Q: What does r2SCAN give for Zr2Cu2Al in Cmmm?
A: The unscreened plasma frequency is 4.09 eV, the Fermi-surface rms average of v$_F$ is 3.91 ×10⁵ m/s, the ρ·λ is 12.2 ×10⁻¹⁶ Ω m², the minimum unscreened plasma frequency is 3.49 eV, the largest intraband plasma frequency is 4.92 eV and the product of bulk resistivity and mean free path (ρ$_{0λ}$) along the optimal axis is 8.50 ×10⁻¹⁶ Ω m².

Q: What does r2SCAN give for Cu$_2$NiSi in I-4m2?
A: The unscreened plasma frequency is 7.31 eV, the Fermi-surface rms average of v$_F$ is 7.62 ×10⁵ m/s, the ρ·λ is 7.10 ×10⁻¹⁶ Ω m², the minimum unscreened plasma frequency is 7.05 eV, the largest intraband plasma frequency is 7.81 eV and the product of bulk resistivity and mean free path (ρ$_{0λ}$) along the optimal axis is 6.60 ×10⁻¹⁶ Ω m².

Q: What does r2SCAN give for Hf3BSe3 in P21/m?
A: The unscreened plasma frequency is 2.52 eV, the Fermi-surface rms average of v$_F$ is 4.77 ×10⁵ m/s, the ρ·λ is 38.9 ×10⁻¹⁶ Ω m², the minimum unscreened plasma frequency is 1.47 eV, the largest intraband plasma frequency is 3.84 eV and the product of bulk resistivity and mean free path (ρ$_{0λ}$) along the optimal axis is 17.6 ×10⁻¹⁶ Ω m².

Q: What does r2SCAN give for BaCuIn$_2$ in Cmcm?
A: The unscreened plasma frequency is 3.92 eV, the Fermi-surface rms average of v$_F$ is 6.01 ×10⁵ m/s, the ρ·λ is 20.5 ×10⁻¹⁶ Ω m², the minimum unscreened plasma frequency is 3.48 eV, the largest intraband plasma frequency is 4.34 eV and the product of bulk resistivity and mean free path (ρ$_{0λ}$) along the optimal axis is 16.8 ×10⁻¹⁶ Ω m².

Task: estimate the r2SCAN result for Hf6PtAs2 in P-62m.
Answer: unscreened plasma frequency 3.58 eV, Fermi-surface rms average of v$_F$ 4.22 ×10⁵ m/s, ρ·λ 16.4 ×10⁻¹⁶ Ω m², minimum unscreened plasma frequency 2.03 eV, largest intraband plasma frequency 5.49 eV and product of bulk resistivity and mean free path (ρ$_{0λ}$) along the optimal axis 6.99 ×10⁻¹⁶ Ω m²

Q: What does r²SCAN+rVV10 give for K$_4$PaPu$_3$S$_8$ in R-3m?
A: The unscreened plasma frequency is 0.28 eV, the Fermi-surface rms average of v$_F$ is 0.29 ×10⁵ m/s, the ρ·λ is 247 ×10⁻¹⁶ Ω m², the minimum unscreened plasma frequency is 0.25 eV, the largest intraband plasma frequency is 0.30 eV and the product of bulk resistivity and mean free path (ρ$_{0λ}$) along the optimal axis is 220 ×10⁻¹⁶ Ω m².

Q: What does r2SCAN give for GaIr$_4$Ti$_5$ in P4/mmm?
A: The unscreened plasma frequency is 4.86 eV, the Fermi-surface rms average of v$_F$ is 3.70 ×10⁵ m/s, the ρ·λ is 8.39 ×10⁻¹⁶ Ω m², the minimum unscreened plasma frequency is 3.01 eV, the largest intraband plasma frequency is 5.55 eV and the product of bulk resistivity and mean free path (ρ$_{0λ}$) along the optimal axis is 6.52 ×10⁻¹⁶ Ω m².

Q: What does r2SCAN give for F$_3$O$_2$Pt$_2$ in C2/c?
A: The unscreened plasma frequency is 1.31 eV, the Fermi-surface rms average of v$_F$ is 1.95 ×10⁵ m/s, the ρ·λ is 58.9 ×10⁻¹⁶ Ω m², the minimum unscreened plasma frequency is 0.42 eV, the largest intraband plasma frequency is 1.65 eV and the product of bulk resistivity and mean free path (ρ$_{0λ}$) along the optimal axis is 38.9 ×10⁻¹⁶ Ω m².

Q: What does r2SCAN give for nisbite (NiSb$_2$)?
A: The unscreened plasma frequency is 4.82 eV, the Fermi-surface rms average of v$_F$ is 6.62 ×10⁵ m/s, the ρ·λ is 15.2 ×10⁻¹⁶ Ω m², the minimum unscreened plasma frequency is 4.44 eV, the largest intraband plasma frequency is 5.32 eV and the product of bulk resistivity and mean free path (ρ$_{0λ}$) along the optimal axis is 13.1 ×10⁻¹⁶ Ω m².

Q: What does r2SCAN give for Fe$_6$TiV$_5$ in Cmmm?
A: The unscreened plasma frequency is 4.56 eV, the Fermi-surface rms average of v$_F$ is 3.73 ×10⁵ m/s, the ρ·λ is 9.43 ×10⁻¹⁶ Ω m², the minimum unscreened plasma frequency is 4.51 eV, the largest intraband plasma frequency is 4.65 eV and the product of bulk resistivity and mean free path (ρ$_{0λ}$) along the optimal axis is 9.06 ×10⁻¹⁶ Ω m².

Task: estimate the r2SCAN result for ordered CoSn$_{0.5}$Ge$_{0.5}$ in P2$_1$/c.
Answer: unscreened plasma frequency 3.03 eV, Fermi-surface rms average of v$_F$ 2.85 ×10⁵ m/s, ρ·λ 16.4 ×10⁻¹⁶ Ω m², minimum unscreened plasma frequency 2.14 eV, largest intraband plasma frequency 4.00 eV and product of bulk resistivity and mean free path (ρ$_{0λ}$) along the optimal axis 10.1 ×10⁻¹⁶ Ω m²

Q: What does r²SCAN+rVV10 give for Ba$_2$IrNi$_2$ in R-3m?
A: The unscreened plasma frequency is 3.08 eV, the Fermi-surface rms average of v$_F$ is 4.49 ×10⁵ m/s, the ρ·λ is 23.8 ×10⁻¹⁶ Ω m², the minimum unscreened plasma frequency is 1.47 eV, the largest intraband plasma frequency is 3.62 eV and the product of bulk resistivity and mean free path (ρ$_{0λ}$) along the optimal axis is 17.1 ×10⁻¹⁶ Ω m².